Computed values

C₁₂H₈AgF₆N₆P in P1̄; r2SCAN+rVV10 shifted to the HSE06 gap; refractive index at long wavelengths: 1.91; electronic permittivity: 3.66; birefringence at long wavelengths: 0.762; birefringence at 589 nm: 1.230; onset of direct absorption at 1 per μm: 1.62 eV; theoretical onset above band gap: 0.02 eV
PdAuTeO6 in C2/c; r2SCAN shifted to the HSE06 gap; refractive index at long wavelengths: 3.21; electronic permittivity: 10.3; refractive index at 589 nm: 2.01; birefringence at long wavelengths: 0.920; birefringence at 589 nm: 2.295; onset of direct absorption at 1 per μm: 1.54 eV
Rb2Bi2US6 in C2/m; r2SCAN+rVV10 shifted to the HSE06 gap; refractive index at long wavelengths: 2.33; electronic permittivity: 5.42; refractive index at 589 nm: 2.44; birefringence at long wavelengths: 0.243; birefringence at 589 nm: 0.296; onset of direct absorption at 1 per μm: 3.21 eV
C12H6N4 in C2/c; r2SCAN+rVV10 shifted to the HSE06 gap; refractive index at long wavelengths: 1.76; electronic permittivity: 3.09; refractive index at 589 nm: 1.79; birefringence at long wavelengths: 0.301; birefringence at 589 nm: 0.327; Abbe number: 31
LiBaAlP₂ in C2/m; r2SCAN shifted to the HSE06 gap; refractive index at long wavelengths: 2.79; electronic permittivity: 7.79; refractive index at 589 nm: 3.16; birefringence at long wavelengths: 0.127; birefringence at 589 nm: 0.233; onset of direct absorption at 1 per μm: 2.13 eV
MgInNpCl₆ in P3̄1c; r2SCAN+rVV10 shifted to the HSE06 gap; refractive index at long wavelengths: 1.76; electronic permittivity: 3.10; refractive index at 589 nm: 1.79; birefringence at long wavelengths: 0.032; birefringence at 589 nm: 0.035; Abbe number: 33
FeTe in Cmme; r2SCAN+rVV10 shifted to the HSE06 gap; refractive index at long wavelengths: 3.41; electronic permittivity: 11.6; refractive index at 589 nm: 4.60; birefringence at long wavelengths: 0.642; birefringence at 589 nm: 1.904; onset of direct absorption at 1 per μm: 1.18 eV
TlBaIO6 in P-31c; r2SCAN shifted to the HSE06 gap; refractive index at long wavelengths: 1.87; electronic permittivity: 3.48; refractive index at 589 nm: 1.91; birefringence at long wavelengths: 0.074; birefringence at 589 nm: 0.083; Abbe number: 28
SrErCuTe₃ in Cmcm; r2SCAN+rVV10 shifted to the HSE06 gap; refractive index at long wavelengths: 2.86; electronic permittivity: 8.19; refractive index at 589 nm: 3.27; birefringence at long wavelengths: 0.073; birefringence at 589 nm: 0.029; onset of direct absorption at 1 per μm: 1.89 eV
LiPdPSe₄ in I4/mcm; r2SCAN shifted to the HSE06 gap; refractive index at long wavelengths: 2.67; electronic permittivity: 7.14; refractive index at 589 nm: 3.20; birefringence at long wavelengths: 0.633; birefringence at 589 nm: 1.176; onset of direct absorption at 1 per μm: 2.17 eV
K2InP2S7 in C2/m; r2SCAN+rVV10 shifted to the HSE06 gap; refractive index at long wavelengths: 2.15; electronic permittivity: 4.60; refractive index at 589 nm: 2.24; birefringence at long wavelengths: 0.147; birefringence at 589 nm: 0.167; Abbe number: 17
Ca₃EuBr₈ in R3̄m; r2SCAN+rVV10 shifted to the HSE06 gap; refractive index at long wavelengths: 1.73; electronic permittivity: 2.99; refractive index at 589 nm: 1.76; birefringence at long wavelengths: 0.051; birefringence at 589 nm: 0.067; Abbe number: 24
C₁₄H₁₆Cl₂N₂O₆ in P1̄; r2SCAN+rVV10 shifted to the HSE06 gap; refractive index at long wavelengths: 1.78; electronic permittivity: 3.16; refractive index at 589 nm: 1.86; birefringence at long wavelengths: 0.492; birefringence at 589 nm: 0.648; onset of direct absorption at 1 per μm: 2.51 eV
CaPb(BO₃)₂ in R3̄; r2SCAN shifted to the HSE06 gap; refractive index at long wavelengths: 1.87; electronic permittivity: 3.50; refractive index at 589 nm: 1.92; birefringence at long wavelengths: 0.133; birefringence at 589 nm: 0.154; Abbe number: 24
BaMgO₂ in Cmcm; r2SCAN shifted to the HSE06 gap; refractive index at long wavelengths: 1.85; electronic permittivity: 3.41; refractive index at 589 nm: 1.88; birefringence at long wavelengths: 0.022; birefringence at 589 nm: 0.023; Abbe number: 40
Cs2SrCu2Cl6 in C2/m; r2SCAN+rVV10 shifted to the HSE06 gap; refractive index at long wavelengths: 1.70; electronic permittivity: 2.89; refractive index at 589 nm: 1.73; birefringence at long wavelengths: 0.025; birefringence at 589 nm: 0.025; Abbe number: 36
Rb3PmEr2S6 in C2/m; r2SCAN+rVV10 shifted to the HSE06 gap; refractive index at long wavelengths: 2.15; electronic permittivity: 4.63; refractive index at 589 nm: 2.25; birefringence at long wavelengths: 0.089; birefringence at 589 nm: 0.113; Abbe number: 15
HoPSe₄ in P1̄; r2SCAN+rVV10 shifted to the HSE06 gap; refractive index at long wavelengths: 2.54; electronic permittivity: 6.47; refractive index at 589 nm: 2.77; birefringence at long wavelengths: 0.214; birefringence at 589 nm: 0.270; onset of direct absorption at 1 per μm: 2.40 eV
Bi4Mg(P2O7)4 in P1; r2SCAN shifted to the HSE06 gap; refractive index at long wavelengths: 1.83; electronic permittivity: 3.34; refractive index at 589 nm: 1.82; birefringence at long wavelengths: 0.061; birefringence at 589 nm: 0.099; onset of direct absorption at 1 per μm: 1.24 eV
K₄RhIr₃S₈ in R3̄m; r2SCAN shifted to the HSE06 gap; refractive index at long wavelengths: 2.77; electronic permittivity: 7.68; refractive index at 589 nm: 3.21; birefringence at long wavelengths: 0.556; birefringence at 589 nm: 0.721; onset of direct absorption at 1 per μm: 2.12 eV
C₆H₁₆N₄O₆ in P2₁/c; r2SCAN+rVV10 shifted to the HSE06 gap; refractive index at long wavelengths: 1.61; electronic permittivity: 2.59; refractive index at 589 nm: 1.63; birefringence at long wavelengths: 0.160; birefringence at 589 nm: 0.172; Abbe number: 56
KNaGdTaO₅ in P4/nmm; r2SCAN shifted to the HSE06 gap; refractive index at long wavelengths: 1.84; electronic permittivity: 3.37; refractive index at 589 nm: 1.86; birefringence at long wavelengths: 0.009; birefringence at 589 nm: 0.011; Abbe number: 44
BaFe(AsO₄)₂ in C2/m; r2SCAN+U shifted to the HSE06 gap; refractive index at long wavelengths: 2.11; electronic permittivity: 4.45; refractive index at 589 nm: 2.54; birefringence at long wavelengths: 0.218; birefringence at 589 nm: 0.400; onset of direct absorption at 1 per μm: 1.73 eV
Pd3V2S8 in Pbam; r2SCAN shifted to the HSE06 gap; refractive index at long wavelengths: 3.75; electronic permittivity: 14.1; refractive index at 589 nm: 4.01; birefringence at long wavelengths: 0.228; birefringence at 589 nm: 0.547; onset of direct absorption at 1 per μm: 1.15 eV